First-principles data

At the r2SCAN level, Ce₄Sn₃Si in Pm, monoclinic shows a bulk resistivity times mean free path along the axis where the product is largest of 223 ×10⁻¹⁶ Ω m².
According to r2SCAN, beta-Cu₂HgI₄ (remark: signs depend on the cell's orientation) has a d14 (SHG) of -79.2 pm/V.
According to r2SCAN, GdNbO4 in C2/c has an E_f of -3.41 eV atom⁻¹.
At the r2SCAN level, a dilute Ga impurity in Zr₃Te in I4̄, tetragonal (remark: it replaces Te; with a chemical potential of -2.31 eV for the replaced atom) shows a solution enthalpy referenced to the pure solute element of -1.80 eV.
At the HSE06 with spin–orbit coupling level, p-type carriers in CaCdPb in P6̄2m, hexagonal shows a Seebeck coefficient (1e+18 cm⁻³ doping, 600 K) of -49 μV/K, a Seebeck coefficient (1e+19 cm⁻³ doping, 600 K) of -49 μV/K, a Seebeck coefficient (1e+20 cm⁻³ doping, 600 K) of -51 μV/K and a Seebeck coefficient (1e+21 cm⁻³ doping, 600 K) of -1 μV/K.
According to r2SCAN, MgRhIr₂ in Imma, orthorhombic has a density of states at the Fermi level with spin-orbit coupling of 0.81 per eV per atom and a cohesion energy calculated with SO coupling of 5.18 eV atom⁻¹.
According to r2SCAN, Mg₃AuZn₂ in P4/mmm, tetragonal has an electron occupation of the 5d subshell per gold atom of 9.8, an EF-referenced center of mass of the occupied Au 5d partial DOS of -5.26 eV, an electron occupation of the 3d subshell per zinc atom of 10 and an EF-referenced center of mass of the occupied Zn 3d partial DOS of -7.69 eV.
At the r2SCAN level, LaPt2In2 in I4/mmm shows an EFG tensor eigenvalue Vzz for La of 15.6 ×10²¹ V/m², an asymmetry parameter η of the La EFG tensor of 0.00, a magnitude of the La quadrupole coupling constant of 77.7 MHz, a position of the highest-frequency peak in the lanthanum NQR spectrum of 16.6 MHz, an EFG tensor eigenvalue Vzz for In of -4.66 ×10²¹ V/m² and an asymmetry parameter η of the In EFG tensor of 0.00.
At the r²SCAN with HSE06 band edges level, the point defect Al_Be in B3 BeTe shows a number of unpaired electrons in the +1 charge state of 0.00, a number of unpaired electrons in the 0 charge state of 1 and a number of unpaired electrons in the -1 charge state of 0.00.
According to r2SCAN, Zr₃Si₂(111) in P4/mbm, tetragonal has a surface energy per unit area of 2.06 J m⁻².
According to r2SCAN, PtTe₅ in P2/m, monoclinic has a ρ of 7.65 g/cm3, an energy relative to competing phases of 43 meV atom⁻¹, an energy of cohesion of 3.01 eV atom⁻¹ and a total density of states (TDOS) at EF of 0.23 per eV per atom.
According to r2SCAN, SrPd₂Al₁₀ in Cmcm, orthorhombic has a volume-normalised absorption cross-section of a small spherical particle in water over 400–700 nm of 9.8 μm²/μm³ and a volume-normalised absorption cross-section of a small spherical particle in water over 700–1350 nm of 2.9 μm²/μm³.
At the r2SCAN level, Ba2Pd2Ga in Fdd2 shows an EFG tensor eigenvalue Vzz for Ba of -13.1 ×10²¹ V/m², an asymmetry parameter η of the Ba EFG tensor of 0.72, a magnitude of the Ba quadrupole coupling constant of 75.0 MHz, a position of the highest-frequency peak in the barium NQR spectrum of 40.6 MHz, an EFG tensor eigenvalue Vzz for Pd of -10.8 ×10²¹ V/m² and an asymmetry parameter η of the Pd EFG tensor of 0.77.
According to r2SCAN, Ra₂LaPtO₆ in Fm3̄m, cubic has a real part of the dielectric function at 633 nm of 3.8 and an imaginary part of the relative permittivity at 633 nm of 0.74.
According to r2SCAN, IrS₂ in Pnma, orthorhombic (at 600 K) has a lattice thermal conductivity along the a axis of 6.1 W/mK, a LTC along the b-axis of 21 W/mK and a κ_lat (c axis) of 7.1 W/mK.
At the r²SCAN shifted to the HSE06 gap level, GdBiF₆ in Amm2, orthorhombic shows a refractive index extrapolated to infinite wavelength of 1.73, a high-frequency dielectric constant ε∞ of 3.01, a n(589 nm) of 1.75, an optical birefringence (λ → ∞) of 0.042, an optical anisotropy Δn (589 nm) of 0.042 and a reciprocal dispersive power of 55.